Calculations on BaBi3Fe3O12Ti (R3) with r2SCAN+U yield a F_vib including zero-point energy at 50 K of 56 meV/atom, a F_vib including zero-point energy at 100 K of 54 meV/atom, a F_vib including zero-point energy at 200 K of 42 meV/atom, a F_vib including zero-point energy at 298 K of 22 meV/atom, a F_vib including zero-point energy at 600 K of -77 meV/atom and a F_vib including zero-point energy at 1000 K of -266 meV/atom.

With r2SCAN, we obtain for KNaV2O6 (C2/c) (at 300 K) a median speed of heat-carrying phonons along the lowest-κ direction of 1.9 km s⁻¹ and a median phonon lifetime (heat-carrying modes, minimum-κ direction) of 2.5 ps.

With SCAN, we obtain for ScRhSi (P-62m) an electronic density of states near the Fermi level (within about 0.2 eV) of 0.334 states/eV per atom.

Calculations on the 121Sb Mössbauer spectrum of AlCsNa2Sb2 (Ibam) with r2SCAN+rVV10 yield a Sb isomer shift relative to InSb of 0.84 mm/s, a Sb quadrupole interaction eQV_zz of -6.43 mm/s, a principal component of the electric field gradient at the antimony site of 14.7 ×10²¹ V/m² and a quadrupole asymmetry parameter for antimony of 0.41.

Calculations on monoclinic NiP2 (for T = 300 K) with r2SCAN yield a lattice component of thermal conductivity (κl) of 45 W/(m·K), an isotopically pure κph of 47 W/(m·K), a lattice contribution to the thermal conductivity with 100 nm grains of 20 W/(m·K), a phononic thermal diffusivity of 19 mm²/s, a ρc_v of 2.33 MJ/(m³ K) and an anharmonic linewidth/frequency (heat-capacity-weighted, %) of 0.33.

With r2SCAN, we obtain for CoMnTaTi (F-43m) a DOS(EF) (with SOC) of 0.52 per eV per atom and an atomization energy per atom with SOC of 5.23 eV/atom.

Calculations on Cs2I6LiY (Fm-3m) (+2% uniaxial deformation along [110]) with MS-PBEl (remark: doubtful) yield a me* of 1.29 mₑ.

With HSE06 + SOC, we obtain for n-type conduction in InNaO6Si2 pyroxene a Seebeck coefficient (1e+18 cm⁻³ doping, 300 K) of -386 μV/K, a Seebeck coefficient (1e+19 cm⁻³ doping, 300 K) of -197 μV/K and a Seebeck coefficient (1e+20 cm⁻³ doping, 300 K) of -60 μV/K.

With r2SCAN+U, we obtain for LaMnO6SrTi (Pc) a hull distance of 29 meV/atom and a mass per unit volume of 5.86 g/cm3.

Calculations on n-type conduction in Se5Te (C2) with HSE06 + SOC yield a peak τ-scaled power factor σS²/τ at 300 K of 8.4 ×10¹⁰ W/(m K² s), a peak τ-scaled power factor σS²/τ at 600 K of 30 ×10¹⁰ W/(m K² s) and a peak τ-scaled power factor σS²/τ at 900 K of 53 ×10¹⁰ W/(m K² s).

Calculations on GaVO4 (I-4) with r2SCAN yield a me* of 1.90 mₑ.

With r2SCAN, we obtain for LaMgRh4 (F-43m) an imaginary dielectric function ε2 (interband only) at 0.5 eV of 71, an imaginary dielectric function ε2 (interband only) at 0.75 eV of 80, an imaginary dielectric function ε2 (interband only) at 1 eV of 70, an imaginary dielectric function ε2 (interband only) at 1.25 eV of 52, an imaginary dielectric function ε2 (interband only) at 1.5 eV of 25 and an imaginary dielectric function ε2 (interband only) at 2 eV of 19.

With GW (G0W0 from r2SCAN), we obtain for LaAlTe2 (Pm) (-3.6% uniaxial strain along [001]) a calculated smallest valence-to-conduction band gap at the same k-point of 0.765 eV.

With r2SCAN, we obtain for CoCu2Pt4 (Cmmm) a volume-normalised absorption cross-section of a small spherical particle in water over 400–700 nm of 14 μm²/μm³ and a volume-normalised absorption cross-section of a small spherical particle in water over 700–1350 nm of 3.1 μm²/μm³.

Calculations on Mn4Pd3Pt (I4/mmm) with PBEsol+DMFT yield a largest long-lived d-shell local moment in the paramagnetic state of 3.965 μ_B and a highest instantaneous on-site magnetic moment of the d electrons of 4.052 μ_B.

Calculations on C9H17CoN6 (P-1) with r2SCAN+rVV10 yield a calculated direct gap Eg^dir of 3.62 eV.